Computed values

| Compound | Space group | Method | Remark | Result |
|---|---|---|---|---|
| YWO4 | P-1 | r2SCAN | - | conventional cell volume (12 atoms) 157.1 Å³ |
| IrBr3Cl | Cc | r²SCAN+rVV10 | - | conventional cell volume 520.4 Å³; number of atoms in the cell 20 |
| B2 MnPt | Pm-3m | LDA | not the ground state | conventional cell volume 28.11 Å³; number of atoms in the cell 2 |
| RuAl₃ | Pm-3n | SevenNet-0 (machine-learned potential) | - | conventional cell volume (Z = 2) 116.6 Å³ |
| K₃GaSe₃ | P2₁/c | r2SCAN | - | conventional cell volume 878.1 Å³; number of atoms in the cell 28 |
| MgCd₂ | Fmmm | PBEsol | - | conventional cell volume 248.0 Å³; number of atoms in the cell 12 |
| ZrMnRu4Ga4 | P4/mmm | r2SCAN | - | conventional cell volume 145.1 Å³; number of atoms in the cell 10 |
| LN-type ZnTiO₃ | - | r2SCAN | - | conventional cell volume (hexagonal axes, Z = 6) 308.9 Å³ |
| Sc₄SbAs₃Se₈Te₄ | R3m | PET-OMAD-S+D3(BJ) (machine-learned potential) | - | conventional cell volume (hexagonal axes) 1389 Å³; number of atoms in the cell 60; volume per atom 23.16 Å³ |
| NbSi₇C₈ | P3m1 | GFN1-xTB (tight binding) | - | conventional cell volume (16 atoms) 185.9 Å³ |
| Mn₂Co₃As | P6₃/mmc | r2SCAN | - | conventional cell volume 154.8 Å³; number of formula units Z 2 |
| Cu₂CdSnS₂Se₂ | P1 | PBEsol | - | conventional cell volume (Z = 1) 178.9 Å³; volume per atom 22.36 Å³ |
| Bi2HgO6 | P-31m | HSE06 | - | conventional cell volume 130.4 Å³; number of formula units Z 1 |
| TeO₂F₂ | P2₁/c | r²SCANh | - | conventional cell volume (Z = 2) 129.7 Å³ |
| TiNbS | P4/nmm | r²SCAN+D3(BJ) | - | conventional cell volume 98.17 Å³; number of formula units Z 2; volume per atom 16.36 Å³ |
| CaAs | P-62m | r2SCAN | - | conventional cell volume 316.4 Å³; number of formula units Z 6; volume per atom 26.37 Å³ |
| ScPS₄ | I-4 | AM05 | - | conventional cell volume 285.6 Å³; number of atoms in the cell 12; volume per atom 23.80 Å³ |
| YZnGa | Imm2 | CHGNet 0.3.0 (machine-learned potential) | - | conventional cell volume (Z = 4) 242.7 Å³ |
| NaLaZr₇O₁₆ | R3 | r2SCAN | - | conventional cell volume (hexagonal axes, 75 atoms) 945.8 Å³ |
| SnSi2O6 | C222 | rigid-ion Morse (force field) | - | conventional cell volume 302.6 Å³; number of formula units Z 2 |
| Mo₃TcC₄ | P-6m2 | r2SCAN | - | conventional cell volume (Z = 1) 81.52 Å³ |
| AlS | C2/m | r²SCAN+D3(BJ)-ATM | - | conventional cell volume (8 atoms) 176.0 Å³; volume per atom 22.00 Å³ |
| ZrICl | Cm | r²SCAN+D3(BJ) | - | conventional cell volume 342.8 Å³; number of atoms in the cell 12 |
| roquesite (CuInS₂) | - | AM05 | - | conventional cell volume 334.2 Å³; number of formula units Z 4 |